With r²SCAN, we obtain for a (10-11)-oriented MoN2Zn surface (space group No. 186) (N-terminated, with Mo beneath) a work function Φ of 4.0 eV.
With r2SCAN+rVV10, we obtain for InTe (indium monotelluride) (space group No. 160) (600 K) an intragranular κ_lat along the a axis (grain size 100 nm) of 2.1 W/(m·K), an intragrain lattice thermal conductivity along b for a grain size of 100 nm of 2.1 W/(m·K) and a lattice contribution to the thermal conductivity along c within one grain of size 100 nm of 0.41 W/(m·K).
Calculations on Zr6FeZn (space group I4/mmm) with r²SCAN yield an orbital-resolved DOS at EF for Zr 4d (eV⁻¹ per Zr atom) of 0.72, an orbital-resolved DOS at EF for Fe 3d (eV⁻¹ per Fe atom) of 0.57 and an orbital-resolved DOS at EF for Zn 3d (eV⁻¹ per Zn atom) of 0.010.
Calculations on a (110)-oriented Cd2CuGaSe4 surface (space group No. 121) with r2SCAN+rVV10 yield a surface energy per unit area of 0.5 J/m^2.
Calculations on the carbon-silicon pair (C_B–Si_B) in zinc blende boron nitride with r²SCAN yield a transition level ε(+2/0) measured from the VBM of 3.16 eV.
Calculations on BaGaN (space group No. 12) with r²SCAN yield a C44 of 30.2 GPa, a C55 of 34.4 GPa, a C66 of 31.8 GPa, a C15 of 14.2 GPa, a C25 of -3.6 GPa and a C35 of 3.4 GPa.
With HSE06 with spin–orbit coupling, we obtain for p-type conduction in Sb2Se2Te (space group No. 160) a Seebeck coefficient α for a doping density of 1e+18/cm³ at 600 K of 298 μV K⁻¹, a Seebeck coefficient α for a doping density of 1e+19/cm³ at 600 K of 351 μV K⁻¹, a Seebeck coefficient α for a doping density of 1e+20/cm³ at 600 K of 214 μV K⁻¹ and a Seebeck coefficient α for a doping density of 1e+21/cm³ at 600 K of 77 μV K⁻¹.
With r²SCAN, we obtain for PSe2SiY4 (space group No. 10) a bulk elastic modulus of 79 GPa.
With r²SCAN, we obtain for Co3Ga4Sc2 (space group No. 69) a plasma frequency of 2.95 eV, a Fermi-surface rms average of vF of 3.61 ×10⁵ m/s, a figure of merit ρ0λ of 22.6 ×10⁻¹⁶ Ω m², a smallest intraband plasma frequency of 2.17 eV, an ωp,max of 3.68 eV and a resistivity × MFP along the best axis of 16.0 ×10⁻¹⁶ Ω m².
With r2SCAN+rVV10, we obtain for C10H12O4S (space group P21) a C46 of -2.4 GPa.
Calculations on Sb (antimony) (space group No. 64) with r2SCAN+rVV10 yield a C44 of 4.4 GPa, a C55 of 38.7 GPa and a C66 of 10.0 GPa.
Calculations on F6IrLa (space group No. 225) with r²SCAN yield an E_form of -2.9 eV atom⁻¹.
Calculations on Sc4Y3Te (space group Cmmm) with AM05 yield a density of states N(E) averaged over approximately EF ± 0.2 eV of 1.688 states/eV per atom.
Calculations on K4PdAs2S8 (space group P-1) with r2SCAN with spin–orbit coupling yield a valence-band spin splitting Δv of 0.00 meV, a valence-band spin-splitting strength αv of 0.00 eV Å, a spin-orbit-induced spin splitting in the conduction band of 0.00 meV and a coefficient α of the linear-in-k spin splitting in the conduction band of 0.00 eV Å.
Calculations on CuCAsS (space group R3m) with PET-OMat-S (machine-learned potential) (remark: without LO-TO splitting) yield a highest Γ-point phonon frequency of 1259 1/cm.
With r²SCAN, we obtain for Pd4Al3Ge (space group R3) a number of 4d electrons per palladium atom in filled states of 9.3, a centre of gravity of the occupied Pd 4d states with respect to the Fermi energy of -4.31 eV, a number of 3p electrons per aluminum atom in filled states of 2.1, a centre of gravity of the occupied Al 3p states with respect to the Fermi energy of -4.52 eV, a number of 4s electrons per germanium atom in filled states of 1.4 and a centre of gravity of the occupied Ge 4s states with respect to the Fermi energy of -9.57 eV.
Calculations on SrMgF4 (strontium magnesium fluoride) (space group No. 36) with r²SCAN yield a C11 of 178 GPa, a C12 of 40.5 GPa, a C13 of 70.5 GPa, a C22 of 95.1 GPa, a C23 of 44.2 GPa and a C33 of 113 GPa.
With r2SCAN with HSE06 band edges, we obtain for Al on Hf's site in Y4Hf3O12 (space group P-1) (site 2i at 0.49 0.99 0.75) (remark: further charges may be stable) a number of unpaired spins in charge state 0 of 1 and a number of unpaired spins in charge state -1 of 0.00.
With r2SCAN with spin–orbit coupling, we obtain for negative charge carriers (e⁻) in C15 Laves phase BaPd2 (space group No. 227) (remark: The undoped crystal's own electrons and holes change the coefficient by 10 μV/K or more up to 10²¹ per cm³ at 300 K, up to 10²¹ at 600 K and up to 10²¹ at 900 K, and the second set's often at heavier doping and lower temperature too. Those values hang on the overlap, and on giving electrons and holes the same relaxation time. HSE06 gives these bands no gap) a (S²σ/τ)_max at T = 300 K of 11 ×10¹⁰ W/(m K² s), a (S²σ/τ)_max at T = 600 K of 33 ×10¹⁰ W/(m K² s) and a (S²σ/τ)_max at T = 900 K of 48 ×10¹⁰ W/(m K² s).
Calculations on Na2ThPa2Te6 (space group C2/m) with r2SCAN+rVV10 yield an avg. Bader charge (Na) of 0.85 e, an avg. Bader charge (Th) of 1.91 e, an avg. Bader charge (Pa) of 1.77 e and an avg. Bader charge (Te) of -1.19 e.
With r²SCAN, we obtain for Bi3NaSn (space group No. 11) a shear elastic modulus of 9 GPa and an elastic modulus of 24 GPa.
With HSE06, we obtain for the (01-12) surface of Ca4NiO6 (space group R-3c) (ending in half a plane of Ca over O, from the bulk band edges) a surface ionization potential of 3.5 eV.
Calculations on P21/c ZnAs2(010) on a F-43m GaN(110) substrate with r2SCAN+rVV10 yield a separation work of 0.51 J/m^2, a shortest distance across the interface of 2.02 angstrom and an interface dipole barrier of 0.22 eV.
With r²SCAN, we obtain for Co8La3Mn (space group No. 160) an orbital-resolved DOS at EF for La 5d (eV⁻¹ per La atom) of 0.40, an orbital-resolved DOS at EF for La 4f (eV⁻¹ per La atom) of 0.087, an orbital-resolved DOS at EF for Mn 3d (eV⁻¹ per Mn atom) of 0.21 and an orbital-resolved DOS at EF for Co 3d (eV⁻¹ per Co atom) of 0.78.
Calculations on AsBa2Ca4P2Sb (space group No. 107) with SCAN yield an effective mass of electrons of 0.54 m_e.
With r2SCAN+rVV10, we obtain for C14H11N3O4 (space group No. 4) a minimum H–N interatomic distance of 1.04 angstrom, a minimum C–H interatomic distance of 1.08 angstrom, a minimum O–N interatomic distance of 1.23 angstrom, a minimum C–O interatomic distance of 1.25 angstrom, a minimum C–N interatomic distance of 1.32 angstrom and a nearest-neighbour C–C distance of 1.39 angstrom.
With HSE06, we obtain for CN4O3Sc8 (space group No. 166) a calculated Eg of 0.0 eV.
Calculations on CsCu2I4Tl (space group No. 23) with r2SCAN shifted to the HSE06 gap with spin–orbit coupling yield an index of refraction for a-polarized light (589 nm) of 2.22, a n (E ∥ b, λ = 589 nm) of 2.15 and a c-axis refractive index at 589 nm of 2.14.
With r²SCAN, we obtain for CMo2Sn (space group No. 187) an E_form of 0.2 eV atom⁻¹.
With r2SCAN+rVV10, we obtain for Pm-3m NiAl(110) on a Cmcm ZrSi2(010) substrate, lattice match 2 a separation work of 3.25 J/m^2, a shortest distance across the interface of 2.27 angstrom and a ΔΦ (film relative to the substrate) of -0.576 eV.
Calculations on GeRuTe (space group No. 14) with r²SCAN yield a constant-volume specific heat capacity at 298 K of 0.233 J/(g K).
Calculations on the silicon-fluorine pair (Si_Zr–F_i) in monoclinic zirconia (space group No. 14) with HSE06 (remark: the host may rearrange around Si_Zr–F_i(0); Si_Zr–F_i can rearrange into a lower defect) yield a transition level ε(0/−1) measured from the VBM of 1.19 eV and a transition level ε(0/−1) measured down from the CBM of 4.02 eV.